Compound & Functional & Remark & Result \\
\hline
HfO$_{2}$–crystalline Nb interface, with 4.5 interfacial O atoms per nm² & r2SCAN with HSE06 band edges & a learned potential made the glass; doubtful & Schottky barrier height for holes 4.012 eV \\
HfO$_{2}$–crystalline Y interface, with 4.5 interfacial O atoms per nm² & r2SCAN with HSE06 band edges & a learned potential made the glass; doubtful & Schottky barrier height for holes 4.584 eV \\
ZrO$_{2}$–crystalline HfZrN$_{2}$ interface, with 7 interfacial O atoms per nm² & r2SCAN with HSE06 band edges & a learned potential made the glass; doubtful & Schottky barrier height for holes 3.749 eV \\
ZrO$_{2}$–Ni$_{3}$Ti interface & r2SCAN with HSE06 band edges & a learned potential made the glass; doubtful & Schottky barrier height for holes 3.77 eV \\
amorphous Tb0.6Sc0.4O1.5 on 4H-SiC & r2SCAN with hybrid band edges & a learned potential made the glass; 4f levels left out & hole injection barrier 2.307 eV \\
HfO$_{2}$–W$_{3}$Cr interface & r2SCAN with HSE06 band edges & a learned potential made the glass; doubtful & Schottky barrier height for holes 4.039 eV \\
HfO$_{2}$–Ir$_{3}$Ni interface & r2SCAN with HSE06 band edges & a learned potential made the glass; doubtful & Schottky barrier height for holes 3.228 eV \\
ZrO$_{2}$–ZrSi interface & r2SCAN with HSE06 band edges & a learned potential made the glass; doubtful & Schottky barrier height for holes 4.165 eV \\